Calculated properties

cubic cobalt aluminate (CoAl$_2$O$_4$) (space group Fd$\bar{3}$m)
functional: r2SCANh
unit cell volume: 527.0 Å³
number of atoms in the cell: 56

orthorhombic Bi$_2$Ga$_2$Sc$_5$ (space group Cmce)
functional: r2SCAN
unit cell volume: 827.6 Å³
number of formula units Z: 4

spinel Co3Se4 (space group Fd-3m)
functional: MACE-MPA-0 (machine-learned potential)
unit cell volume: 977.9 Å³
number of atoms in the cell: 56

tetragonal Pd$_2$B (space group I4/mcm)
functional: PBEsol
unit cell volume (Z = 4): 138.1 Å³

rhombohedral WTi$_3$C$_4$ (space group R$\bar{3}$m)
functional: r2SCAN
unit cell volume (hexagonal axes, 24 atoms): 244.1 Å³

rhombohedral CuAc$_2$SiH$_3$ (space group R3m)
functional: r2SCAN
unit cell volume (hexagonal axes, 21 atoms): 380.9 Å³

orthorhombic Sn$_2$Cu$_3$Co$_3$ (space group Pmm2)
functional: PET-OMat-S (machine-learned potential)
unit cell volume: 108.3 Å³
number of formula units Z: 1
volume per atom: 13.53 Å³

tetragonal Mg$_8$Bi$_2$Te$_5$ (space group I$\bar{4}$m2)
functional: r2SCAN+rVV10
unit cell volume: 974.7 Å³
number of formula units Z: 2

monoclinic W$_3$Ge$_2$Si$_4$ (space group Cm)
functional: PET-OMAD-S (machine-learned potential)
unit cell volume (Z = 2): 249.9 Å³
volume per atom: 13.88 Å³

KYAg8 (space group C2/m)
functional: PET-OMAD-S (machine-learned potential)
unit cell volume (Z = 2): 420.2 Å³

orthorhombic Al$_2$GaInP$_4$ (space group Amm2)
functional: r2SCAN
unit cell volume (16 atoms): 347.2 Å³

cubic thallium fluoride (TlF) (space group P2$_1$3)
functional: optB86b-vdW
unit cell volume (8 atoms): 171.4 Å³